Calculated properties

compound & space group & system & functional & remark & result \\
\hline
triclinic Nb$_{3}$S$_{5}$ & No. 1 & negative charge carriers (e⁻) & r2SCAN + spin-orbit coupling & The undoped crystal's own electrons and holes change the coefficient by 10 μV/K or more up to 10²¹ per cm³ at 300 K, up to 10²¹ at 600 K and up to 10²¹ at 900 K, and the second set's often at heavier doping and lower temperature too. Those values, of which some even have their sign reversed, hang on the overlap, and on giving electrons and holes the same relaxation time. r2SCAN can close a real gap. HSE06 gives these bands no gap & Seebeck coefficient S at T = 900 K and doping concentration 1e+18 cm⁻³ 77 uV/K; Seebeck coefficient S at T = 900 K and doping concentration 1e+19 cm⁻³ 77 uV/K; Seebeck coefficient S at T = 900 K and doping concentration 1e+20 cm⁻³ 74 uV/K; Seebeck coefficient S at T = 900 K and doping concentration 1e+21 cm⁻³ 31 uV/K \\
trigonal Tl$_{2}$TiF$_{6}$ & No. 164 & hole transport & HSE06 + spin-orbit coupling & - & Seebeck coefficient S at T = 900 K and doping concentration 1e+18 cm⁻³ 834 uV/K; Seebeck coefficient S at T = 900 K and doping concentration 1e+19 cm⁻³ 636 uV/K; Seebeck coefficient S at T = 900 K and doping concentration 1e+20 cm⁻³ 438 uV/K; Seebeck coefficient S at T = 900 K and doping concentration 1e+21 cm⁻³ 245 uV/K \\
double perovskite Ba$_{2}$ScNbO$_{6}$ & - & negative charge carriers (e⁻) & HSE06 + spin-orbit coupling & - & Seebeck coefficient S at T = 900 K and doping concentration 1e+18 cm⁻³ -761 uV/K; Seebeck coefficient S at T = 900 K and doping concentration 1e+19 cm⁻³ -562 uV/K; Seebeck coefficient S at T = 900 K and doping concentration 1e+20 cm⁻³ -365 uV/K; Seebeck coefficient S at T = 900 K and doping concentration 1e+21 cm⁻³ -174 uV/K \\
marcasite-type ruthenium diantimonide & - & hole transport & r2SCAN + spin-orbit coupling & The undoped crystal's own electrons and holes change the coefficient by 10 μV/K or more up to 10¹⁸ per cm³ at 300 K, up to 10²⁰ at 600 K and up to 10²⁰ at 900 K, and the second set's often at heavier doping and lower temperature too. Those values hang on the gap, and on giving electrons and holes the same relaxation time. HSE06 gives these bands a gap of 0.52 eV & Seebeck coefficient S at T = 900 K and doping concentration 1e+18 cm⁻³ 72 uV/K; Seebeck coefficient S at T = 900 K and doping concentration 1e+19 cm⁻³ 91 uV/K; Seebeck coefficient S at T = 900 K and doping concentration 1e+20 cm⁻³ 209 uV/K; Seebeck coefficient S at T = 900 K and doping concentration 1e+21 cm⁻³ 172 uV/K \\
orthorhombic Cd$_{2}$ZnS$_{3}$ & No. 44 & hole transport & HSE06 + spin-orbit coupling & - & Seebeck coefficient S at T = 900 K and doping concentration 1e+18 cm⁻³ 733 uV/K; Seebeck coefficient S at T = 900 K and doping concentration 1e+19 cm⁻³ 535 uV/K; Seebeck coefficient S at T = 900 K and doping concentration 1e+20 cm⁻³ 340 uV/K; Seebeck coefficient S at T = 900 K and doping concentration 1e+21 cm⁻³ 162 uV/K \\
triclinic Sr$_{4}$Sn$_{4}$O$_{11}$ & No. 1 & hole transport & r2SCAN + spin-orbit coupling & - & Seebeck coefficient S at T = 900 K and doping concentration 1e+18 cm⁻³ 648 uV/K; Seebeck coefficient S at T = 900 K and doping concentration 1e+19 cm⁻³ 451 uV/K; Seebeck coefficient S at T = 900 K and doping concentration 1e+20 cm⁻³ 254 uV/K; Seebeck coefficient S at T = 900 K and doping concentration 1e+21 cm⁻³ 75 uV/K \\
GaSe2 & P1 & holes & r2SCAN + spin-orbit coupling & The undoped crystal's own electrons and holes change the coefficient by 10 μV/K or more up to 10¹⁸ per cm³ at 900 K, and the second set's often at heavier doping and lower temperature too. Those values hang on the gap, and on giving electrons and holes the same relaxation time. r2SCAN usually makes a gap too narrow. HSE06 gives these bands a gap of 1.57 eV & Seebeck coefficient S at T = 900 K and doping concentration 1e+18 cm⁻³ 357 uV/K; Seebeck coefficient S at T = 900 K and doping concentration 1e+19 cm⁻³ 519 uV/K; Seebeck coefficient S at T = 900 K and doping concentration 1e+20 cm⁻³ 328 uV/K; Seebeck coefficient S at T = 900 K and doping concentration 1e+21 cm⁻³ 144 uV/K \\
Ag2ZnSnTeS3 & Cm & holes & HSE06 + spin-orbit coupling & - & Seebeck coefficient S at T = 900 K and doping concentration 1e+18 cm⁻³ 465 uV/K; Seebeck coefficient S at T = 900 K and doping concentration 1e+19 cm⁻³ 529 uV/K; Seebeck coefficient S at T = 900 K and doping concentration 1e+20 cm⁻³ 335 uV/K; Seebeck coefficient S at T = 900 K and doping concentration 1e+21 cm⁻³ 140 uV/K \\
Rb2NaHoF6 & I4/m & electrons & r2SCAN + spin-orbit coupling & - & Seebeck coefficient S at T = 900 K and doping concentration 1e+18 cm⁻³ -548 uV/K; Seebeck coefficient S at T = 900 K and doping concentration 1e+19 cm⁻³ -351 uV/K; Seebeck coefficient S at T = 900 K and doping concentration 1e+20 cm⁻³ -167 uV/K \\
half-Heusler YNiBi & F-43m & electrons & r2SCAN + spin-orbit coupling & The undoped crystal's own electrons and holes change the coefficient by 10 μV/K or more up to 10¹⁸ per cm³ at 300 K, up to 10²⁰ at 600 K and up to 10²⁰ at 900 K, and the second set's often at heavier doping and lower temperature too. Those values, of which some even have their sign reversed, hang on the gap, and on giving electrons and holes the same relaxation time. HSE06 gives these bands a gap of 0.17 eV & Seebeck coefficient S at T = 900 K and doping concentration 1e+18 cm⁻³ -15 uV/K; Seebeck coefficient S at T = 900 K and doping concentration 1e+19 cm⁻³ -41 uV/K; Seebeck coefficient S at T = 900 K and doping concentration 1e+20 cm⁻³ -212 uV/K; Seebeck coefficient S at T = 900 K and doping concentration 1e+21 cm⁻³ -146 uV/K \\
rhombohedral Ga$_{7}$Se$_{10}$ & No. 155 & negative charge carriers (e⁻) & DFT-HSE06 & - & Seebeck coefficient S at T = 900 K and doping concentration 1e+18 cm⁻³ -695 uV/K; Seebeck coefficient S at T = 900 K and doping concentration 1e+19 cm⁻³ -498 uV/K; Seebeck coefficient S at T = 900 K and doping concentration 1e+20 cm⁻³ -305 uV/K; Seebeck coefficient S at T = 900 K and doping concentration 1e+21 cm⁻³ -126 uV/K \\
triclinic BaBi$_{2}$F$_{12}$ & No. 2 & negative charge carriers (e⁻) & r2SCAN + spin-orbit coupling & - & Seebeck coefficient S at T = 900 K and doping concentration 1e+18 cm⁻³ -632 uV/K; Seebeck coefficient S at T = 900 K and doping concentration 1e+19 cm⁻³ -434 uV/K; Seebeck coefficient S at T = 900 K and doping concentration 1e+20 cm⁻³ -241 uV/K; Seebeck coefficient S at T = 900 K and doping concentration 1e+21 cm⁻³ -75 uV/K \\
hexagonal bismuth phosphate & No. 152 & negative charge carriers (e⁻) & r2SCAN + spin-orbit coupling & - & Seebeck coefficient S at T = 900 K and doping concentration 1e+18 cm⁻³ -753 uV/K; Seebeck coefficient S at T = 900 K and doping concentration 1e+19 cm⁻³ -554 uV/K; Seebeck coefficient S at T = 900 K and doping concentration 1e+20 cm⁻³ -356 uV/K; Seebeck coefficient S at T = 900 K and doping concentration 1e+21 cm⁻³ -162 uV/K \\
trigonal AgCu(BF$_{4}$)$_{2}$ & No. 164 & hole transport & HSE06 + spin-orbit coupling & The holes are so heavy that they may hop rather than move in bands, which the calculation assumes & Seebeck coefficient S at T = 900 K and doping concentration 1e+18 cm⁻³ 909 uV/K; Seebeck coefficient S at T = 900 K and doping concentration 1e+19 cm⁻³ 711 uV/K; Seebeck coefficient S at T = 900 K and doping concentration 1e+20 cm⁻³ 512 uV/K; Seebeck coefficient S at T = 900 K and doping concentration 1e+21 cm⁻³ 313 uV/K \\
monoclinic Cu$_{2}$MgSiSeS$_{3}$ & No. 8 & negative charge carriers (e⁻) & HSE06 + spin-orbit coupling & - & Seebeck coefficient S at T = 900 K and doping concentration 1e+18 cm⁻³ -495 uV/K; Seebeck coefficient S at T = 900 K and doping concentration 1e+19 cm⁻³ -304 uV/K; Seebeck coefficient S at T = 900 K and doping concentration 1e+20 cm⁻³ -165 uV/K; Seebeck coefficient S at T = 900 K and doping concentration 1e+21 cm⁻³ -122 uV/K \\
hexagonal Ba$_{3}$(BO$_{3}$)As & No. 194 & negative charge carriers (e⁻) & HSE06 + spin-orbit coupling & - & Seebeck coefficient S at T = 900 K and doping concentration 1e+18 cm⁻³ -747 uV/K; Seebeck coefficient S at T = 900 K and doping concentration 1e+19 cm⁻³ -548 uV/K; Seebeck coefficient S at T = 900 K and doping concentration 1e+20 cm⁻³ -352 uV/K; Seebeck coefficient S at T = 900 K and doping concentration 1e+21 cm⁻³ -171 uV/K \\